Computed values

Calculations on Hg substituting for In in a sheet of InGa3Se4 (1 in 4) with r2SCAN+rVV10 yield a net spin magnetic moment per cell of 1 Bohr magnetons and a maximum site-projected spin moment of 0.076 Bohr magnetons. Calculations on a 2D slab of Janus SSeSn [P3m1] (5-layer stack) with DFT-LDA yield a cleavage energy of 0.20 J/m². With HSE06 hybrid DFT, we obtain for AgFPbSe [P4/nmm] a computed band gap of 2.01 eV. With r2SCAN meta-GGA, we obtain for NO2SrV [P4mm] a computed band gap of 1.17 eV. With rSCAN, we obtain for GaN2Y [P3m1] (remark: doubtful: it includes the strain energy of another functional's geometry) a heat of formation of -0.99 eV/atom. With r2SCAN+rVV10, we obtain for Cl7MoTc [C2/m] a maximum atomic magnetic moment μ_max of 1.66 Bohr magnetons and a Js of 0.00 T. Calculations on Na2Mo2O7 [P21] with r2SCAN+rVV10 yield a mass density of 4.36 g/cc, an E_hull (compound itself excluded from the hull) of 31 meV atom⁻¹ and an atomization energy per atom of 5.30 eV/atom. Experiment gives Na2Mo2O7 (orthorhombic, Cmce) a density of 3.53 g/cm³. Calculations on AuCoO3 [Cmcm] with PBE+U yield a net magnetization of 0.00 μB/atom. With r2SCAN+rVV10, we obtain for hexagonal Ge2Sb2Te5 [P-3m1] a mass density of 6.34 g/cc and an atomization energy per atom of 3.00 eV/atom. When it is measured, the density is 6.35 g/cm³ (trigonal, single crystal, X-ray density). Calculations on Ga2Pa [I4_1/amd] with r2SCAN meta-GGA yield a mass density of 9.80 g/cc, an E_hull (compound itself excluded from the hull) of 29 meV atom⁻¹, an atomization energy per atom of 4.41 eV/atom and a density of states at the Fermi energy of 0.77 per eV per atom. With DFT (PBEsol), we obtain for RhIrAgCu [P3m1] a volume per atom of 14.0 Å^3/atom. Calculations on BiCsZn [P2_13] with DFT (PBE) yield a net magnetization of 0.00 μB/atom.